Task: estimate the PBE+U result for AgV3O2F6 [P21/c].
Answer: unit cell volume 304.8 Å³, number of atoms in the cell 24 and volume per atom 12.70 Å³

Q: What does EAM (force field) give for 4H hexagonal silver?
A: The unit cell volume is 68.64 Å³ and the number of atoms in the cell is 4.

Q: What does DFT-LDA give for Hf₂ZrS₆ [R-3, no. 148]?
A: The unit cell volume (hexagonal axes, 27 atoms) is 558.2 Å³ and the volume per atom is 20.67 Å³.

Q: What does r²SCAN give for Li₂Pd₂PtO₇ [C2/m, no. 12]?
A: The unit cell volume is 525.6 Å³, the number of atoms in the cell is 48 and the volume per atom is 10.95 Å³.

Task: estimate the EAM (force field) result for fcc copper.
Answer: unit cell volume (4 atoms) 47.24 Å³

Task: estimate the HSE03 result for K3ZnF6 [P-1].
Answer: unit cell volume 167.9 Å³ and number of atoms in the cell 10

Task: estimate the rev-vdW-DF2 result for SO2Cl2 [Fdd2] (remark: doubtful: it relaxed to a cell whose proportions differ from the given one's by over 8%).
Answer: unit cell volume (Z = 8) 841.5 Å³

Q: What does SevenNet-0 (machine-learned potential) give for Mg₃Pb₅O₈ [Imm2, no. 44] (remark: doubtful: it relaxed to a cell whose proportions differ from the given one's by over 8%)?
A: The unit cell volume (32 atoms) is 740.7 Å³.

Q: What does GGA-PBE give for Dy₃CoHg₂ [Fd-3m, no. 227]?
A: The unit cell volume is 2260 Å³, the number of atoms in the cell is 96 and the volume per atom is 23.54 Å³.

Task: estimate the PET-OMat-S (machine-learned potential) result for RbF₂ [I4/mmm, no. 139].
Answer: unit cell volume 124.6 Å³ and number of formula units Z 2

Q: What does r²SCAN give for KBaPtAs [Pnma, no. 62]?
A: The unit cell volume (Z = 4) is 439.2 Å³ and the volume per atom is 27.45 Å³.

Q: What does GGA-PBEsol give for Sr₂InTaO₆ [I4/m, no. 87]?
A: The unit cell volume (20 atoms) is 267.2 Å³.

Task: estimate the GGA-PBEsol result for InGaAlN3 [P21].
Answer: unit cell volume (Z = 2) 146.9 Å³

Q: What does r2SCAN+rVV10 give for Cd4ZnTe5 [I-4]?
A: The unit cell volume is 663.6 Å³ and the number of formula units Z is 2.

Q: What does GGA-PBEsol give for HfNiSi [F-43m]?
A: The unit cell volume (12 atoms) is 187.2 Å³.

Q: What does r²SCAN give for Nb₄VS₄ [I4/m, no. 87]?
A: The unit cell volume is 300.2 Å³ and the number of atoms in the cell is 18.